DFT (r2SCAN) predicts that Sr3Ga3Ge2NbO14 in P321 has a u_rms of Nb along c at 298 K of 0.064 Å, an rms thermal displacement of Nb atoms normal to the c axis at 298 K of 0.076 Å, a u_rms of O along c at 298 K of 0.090 Å and an rms thermal displacement of O atoms normal to the c axis at 298 K of 0.102 Å. DFT (r2SCAN) gives Ti2CrNi in P4/mmm a L* of 75, a CIELAB a* of 2, a CIELAB b* (+ yellow, − blue) of -4 and a CIELAB chroma C* of 4. PBEsol with spin–orbit coupling predicts that ScOsGe in P-62m has a temperature coefficient of resistance (TCR) at room temperature of 0.37 % per K, a resistivity ρ at T = 77 K of 15 μΩ-cm, a ρ_wire (8 nm, 300 K, best of three axes) of 43 μΩ-cm, a 300 K current-weighted mean free path of conduction electrons of 3.6 nm, a transport relaxation time τ_tr (Drude model, 300 K) of 8.4 fs and an electronic contribution to the thermal conductivity at room temperature (Wiedemann–Franz law) of 7.5 W/mK. hybrid DFT (HSE06) predicts that SrLaFeRuO6 in Pc has a highest Fe on-site moment magnitude within atom-centered spheres of 3.97 μB, a highest Ru on-site moment magnitude within atom-centered spheres of 1.18 μB and a highest O on-site moment magnitude within atom-centered spheres of 0.18 μB. DFT (r2SCAN) predicts that CaZnGaSi5As2 in P-3m1 has a volume per atom of 21.0 Å3/atom. r²SCAN+U and HSE06 predicts that ZrVO4 in P2/c has a strongest IR peak position of 609 cm⁻¹, an intensity of the strongest infrared line of 1464 km/mol, an infrared intensity sum of 8473 km/mol and a highest polar LO phonon frequency of 848 cm⁻¹. DFT (r2SCAN) predicts that CuIn2 in C2/c has a ρ × λ (worst axis) of 8.63 ×10⁻¹⁶ Ω m². DFT (r2SCAN) gives Ti5Si in R32 an average partial charge on titanium by Bader partitioning of 0.40 e and an average partial charge on silicon by Bader partitioning of -1.98 e. DFT (r2SCAN) gives HfPd5Ge in P4/mmm a Ge 4p orbital occupancy per atom of 2.9 and a Ge 4p-band center vs. E_F (occupied states) of -4.39 eV. DFT (r2SCAN) predicts that Ba2AuGa7 in P-4m2 has an average partial charge on barium by Bader partitioning of 1.23 e, an average partial charge on gold by Bader partitioning of -0.96 e and an average partial charge on gallium by Bader partitioning of -0.21 e. MACE-MPA-0 (machine-learned potential) gives ordered Mg0.25Cd0.75Te in P3m1 (-1% uniaxial strain along [1-100]) (remark: without LO-TO splitting) a highest-frequency Γ mode without LO–TO splitting of 238 cm⁻¹. DFT (r2SCAN) gives the CaPt3P(001) surface in P4/nmm (outermost layer Pt, subsurface 2 Ca) a vacuum work function of 3.91 eV. r²SCAN+rVV10 predicts that U3TiSb5 in P63/mcm has a net spin moment of 0.91 μB per atom. r²SCAN with hybrid band edges gives Y0.6Mg0.4O1.3 in contact with GaN (remark: a learned potential made the glass; this method failed a lab check: barrier for electrons) an electron injection barrier of 1.353 eV. hybrid DFT (HSE06) predicts that C on a lattice site next to Sn on a lattice site (CSi–SnSi) in diamond cubic Si in Fd-3m has a pair binding energy for E_F at the VBM (positive = bound) of 0.32 eV, a pair binding energy for E_F at midgap (positive = bound) of 0.32 eV, a pair binding energy for E_F at the CBM (positive = bound) of 0.32 eV and a pair binding energy for neutral defects (positive = bound) of 0.32 eV. r²SCAN+rVV10 gives tetragonal Ta2Ni(101)/cubic CsPbF3(100) a shortest nearest-neighbour distance across the interface of 1.96 Å and an interface dipole of -0.68 eV. DFT (r2SCAN) predicts that LaSnSbO6 in P312 (remark: signs depend on the cell's orientation) has a SHG coefficient d22 of -0.24 pm/V. r²SCAN+U gives CaCr(PO4)2 in C2/m a Pugh's ductility index (B/G) of 1.47, a longitudinal wave speed c_L of 7.03 km s⁻¹, a sound velocity v_T (shear mode) of 4.20 km s⁻¹, a Debye velocity of 4.64 km s⁻¹, a Θ_D of 609 K and a lower limit of lattice thermal conductivity of 1.7 W/mK. PET-OMat-S (machine-learned potential) predicts that Ba3FeBi2O9 in P-3m1 (at 1.5 GPa) (remark: without LO-TO splitting) has a highest-frequency Γ mode without LO–TO splitting of 616 cm⁻¹. DFT (r2SCAN) gives TiTa4W3 in Pmmm a zz component of the Ti electric-field-gradient tensor in its principal axis system of 0.78 ×10²¹ V/m², a titanium electric field gradient (EFG) asymmetry parameter of 0.47, a Ti quadrupolar coupling magnitude of 4.68 MHz and a highest nuclear quadrupole resonance frequency of titanium of 0.980 MHz. r²SCAN with spin–orbit coupling predicts that C16H22Cl2N2O6PdS2 in P-1 has an energy separation of the spin-split valence bands of 0.00 meV, a spin-splitting parameter α of the valence band of 0.00 eV Å, a conduction-band spin splitting Δ_c of 0.00 meV and a conduction-band spin-splitting coefficient α of 0.00 eV Å. DFT (r2SCAN) predicts that the CrFe2P3(021) surface in Pnma has a vacuum work function of 5.17 eV. r²SCAN+rVV10 gives Pr3AlN in Pm-3m a L* of 81, a CIELAB a* of -1, a CIELAB b* (+ yellow, − blue) of 6 and a CIELAB chroma C* of 6. DFT (r2SCAN) gives Y2TeO6 in P321 a m_e* in the ab plane of 0.80 m₀ and an electron m* (∥ c) of 1.0 m₀. DFT (r2SCAN) gives Na2Y(CO3)F3 in Pbca an average partial charge on sodium by Bader partitioning of 0.90 e, an average partial charge on yttrium by Bader partitioning of 2.37 e, an average partial charge on carbon by Bader partitioning of 2.37 e, an average partial charge on oxygen by Bader partitioning of -1.34 e and an average partial charge on fluorine by Bader partitioning of -0.84 e. DFT (r2SCAN) predicts that tetragonal BaPbO3 in I4/mcm has an energy above hull (E_hull) of 0.0 meV per atom, a cohesive energy of the solid of 4.59 eV atom⁻¹, a ρ of 8.27 g/cm3 and a formation energy per atom including spin-orbit coupling of -1.863 eV atom⁻¹. When BaPbO3 (perovskite, Pm-3m) is measured, the density is 8.3 g/cm³. DFT (r2SCAN) predicts that Cu5Au4 in I4/mmm has a calculated electronic band gap of 0.00 eV. DFT (r2SCAN) predicts that Sr3Au3Al2 in Cmcm has an Au 5d orbital occupancy per atom of 9.7, an Au 5d-band center vs. E_F (occupied states) of -4.92 eV, an Al 3p orbital occupancy per atom of 2.7 and an Al 3p-band center vs. E_F (occupied states) of -2.53 eV. HSE06 with spin–orbit coupling predicts that Ba5P4 in Cmce has a thermopower S (undoped, T = 900 K) of 408 μV K⁻¹. r²SCAN+rVV10 predicts that Ba7SrAu3 in P3m1 has a cohesive energy of the solid of 3.05 eV atom⁻¹, a ρ of 4.88 g/cm3 and a formation energy per atom including spin-orbit coupling of -0.416 eV atom⁻¹. r²SCAN+rVV10 predicts that BaO in P63mc has a ρ of 5.330 g/cm3, a mean NN distance of 2.562 Å, a lattice parameter along the a axis of 4.453 Å, a unit cell dimension c of 11.13 Å and a ⟨d⟩ from the Ba site to its 4 NNs of 2.593 Å. In experiments on BaO (cubic, Fm-3m), the density is 5.992 g/cm³ (single crystal, 298 K). DFT (r2SCAN) gives Mg2Zn2Cd2S4TeSe in Cm (2 + 2 superlattice) a mean interatomic distance between cadmium and its 4 nearest neighbouring atoms of 2.591 Å and a mean interatomic distance between zinc and its 4 nearest neighbouring atoms of 2.444 Å.